First-principles data

r2SCAN with spin–orbit coupling gives Bi2SrF8 (C2/m, #12) a valence-band spin splitting of 0.00 meV, a k-linear spin-splitting coefficient of the valence band of 0.00 eV Å, a conduction band spin-splitting energy of 0.00 meV and a linear spin-splitting coefficient of the conduction band of 0.00 eV Å.
r2SCAN with spin–orbit coupling gives Rb2Li2CeTe4 (C2/m) a valence-band spin splitting of 0.00 meV, a k-linear spin-splitting coefficient of the valence band of 0.00 eV Å, a conduction band spin-splitting energy of 0.00 meV and a linear spin-splitting coefficient of the conduction band of 0.00 eV Å.
r2SCAN with spin–orbit coupling predicts that zeolite Li-A(BW) (LiAlSiO4·H2O) has a valence-band spin splitting of 0.00 meV and a conduction band spin-splitting energy of 0.00 meV.
r2SCAN with spin–orbit coupling gives Y6WO12 (R-3) a valence-band spin splitting of 0.00 meV, a k-linear spin-splitting coefficient of the valence band of 0.00 eV Å, a conduction band spin-splitting energy of 0.00 meV and a linear spin-splitting coefficient of the conduction band of 0.00 eV Å.
r2SCAN with spin–orbit coupling gives C3H7MgNO7 (P212121, #19) a valence-band spin splitting of 0.00 meV and a conduction band spin-splitting energy of 1 meV.
r2SCAN with spin–orbit coupling predicts that Hf(H2PO4)(PO4)·2H2O (P21, #4) has a valence-band spin splitting of 0.00 meV and a conduction band spin-splitting energy of 3 meV.
r2SCAN with spin–orbit coupling predicts that ZrAlBr7 (Pc, #7) has a valence-band spin splitting of 100 meV, a k-linear spin-splitting coefficient of the valence band of 0.21 eV Å, a conduction band spin-splitting energy of 43 meV and a linear spin-splitting coefficient of the conduction band of 0.18 eV Å.
r2SCAN with spin–orbit coupling gives SrRaPo2 (R-3m, #166) a valence-band spin splitting of 0.00 meV, a k-linear spin-splitting coefficient of the valence band of 0.00 eV Å, a conduction band spin-splitting energy of 0.00 meV and a linear spin-splitting coefficient of the conduction band of 0.00 eV Å.
r2SCAN with spin–orbit coupling gives Sr2Te2S5 (P-1, #2) a valence-band spin splitting of 0.00 meV, a k-linear spin-splitting coefficient of the valence band of 0.00 eV Å, a conduction band spin-splitting energy of 0.00 meV and a linear spin-splitting coefficient of the conduction band of 0.00 eV Å.
r2SCAN with spin–orbit coupling gives UPdSrO6 (P-31c, #163) a valence-band spin splitting of 0.00 meV, a k-linear spin-splitting coefficient of the valence band of 0.00 eV Å, a conduction band spin-splitting energy of 0.00 meV and a linear spin-splitting coefficient of the conduction band of 0.00 eV Å.
r2SCAN with spin–orbit coupling gives RbCdCO3F (P-6m2, #187) a valence-band spin splitting of 0.00 meV and a conduction band spin-splitting energy of 0.00 meV.
r2SCAN with spin–orbit coupling predicts that WCaSr2N4 (Pmn21, #31) has a valence-band spin splitting of 0.00 meV and a conduction band spin-splitting energy of 1 meV.
r2SCAN with spin–orbit coupling gives Tl2SrP2O6 (C2/m) a valence-band spin splitting of 0.00 meV, a k-linear spin-splitting coefficient of the valence band of 0.00 eV Å, a conduction band spin-splitting energy of 0.00 meV and a linear spin-splitting coefficient of the conduction band of 0.00 eV Å.
r2SCAN with spin–orbit coupling gives La3O3(AsO4) (C2/m) a valence-band spin splitting of 0.00 meV, a k-linear spin-splitting coefficient of the valence band of 0.00 eV Å, a conduction band spin-splitting energy of 0.00 meV and a linear spin-splitting coefficient of the conduction band of 0.00 eV Å.
r2SCAN with spin–orbit coupling predicts that RbCuSb2Se4·H2O (Pnma, #62) has a valence-band spin splitting of 0.00 meV, a k-linear spin-splitting coefficient of the valence band of 0.00 eV Å, a conduction band spin-splitting energy of 0.00 meV and a linear spin-splitting coefficient of the conduction band of 0.00 eV Å.
r2SCAN with spin–orbit coupling predicts that Ag2Hg3US6 (C2/m) has a valence-band spin splitting of 0.00 meV, a k-linear spin-splitting coefficient of the valence band of 0.00 eV Å, a conduction band spin-splitting energy of 0.00 meV and a linear spin-splitting coefficient of the conduction band of 0.00 eV Å.
r2SCAN with spin–orbit coupling predicts that CeCs2Te3O12 (R-3m, #166) has a valence-band spin splitting of 0.00 meV, a k-linear spin-splitting coefficient of the valence band of 0.00 eV Å, a conduction band spin-splitting energy of 0.00 meV and a linear spin-splitting coefficient of the conduction band of 0.00 eV Å.
r2SCAN with spin–orbit coupling gives ScCuS2 (C2/m, #12) a valence-band spin splitting of 0.00 meV, a k-linear spin-splitting coefficient of the valence band of 0.00 eV Å, a conduction band spin-splitting energy of 0.00 meV and a linear spin-splitting coefficient of the conduction band of 0.00 eV Å.
r2SCAN with spin–orbit coupling gives ScAgF4 (Cmmm, #65) a valence-band spin splitting of 0.00 meV, a k-linear spin-splitting coefficient of the valence band of 0.00 eV Å, a conduction band spin-splitting energy of 0.00 meV and a linear spin-splitting coefficient of the conduction band of 0.00 eV Å.
r2SCAN with spin–orbit coupling gives CdOH (C2/m, #12) a valence-band spin splitting of 0.00 meV, a k-linear spin-splitting coefficient of the valence band of 0.00 eV Å, a conduction band spin-splitting energy of 0.00 meV and a linear spin-splitting coefficient of the conduction band of 0.00 eV Å.
r2SCAN with spin–orbit coupling predicts that Ti2Pd2InBi (I-42d) has a valence-band spin splitting of 0.00 meV, a conduction band spin-splitting energy of 20 meV and a linear spin-splitting coefficient of the conduction band of 0.32 eV Å.
r2SCAN with spin–orbit coupling gives LiGaBr4 (P21/c) a valence-band spin splitting of 0.00 meV, a k-linear spin-splitting coefficient of the valence band of 0.00 eV Å, a conduction band spin-splitting energy of 0.00 meV and a linear spin-splitting coefficient of the conduction band of 0.00 eV Å.
r2SCAN with spin–orbit coupling gives Ba3La3Ti4NbO18 (R3m) a valence-band spin splitting of 0.00 meV and a conduction band spin-splitting energy of 0.00 meV.
r2SCAN with spin–orbit coupling predicts that Pb2NaIO6 (P21/c, #14) has a valence-band spin splitting of 0.00 meV, a k-linear spin-splitting coefficient of the valence band of 0.00 eV Å, a conduction band spin-splitting energy of 0.00 meV and a linear spin-splitting coefficient of the conduction band of 0.00 eV Å.